First-principles data

- Cs2MnF6 [#225]: r2SCAN+U volume 20 Å³ per atom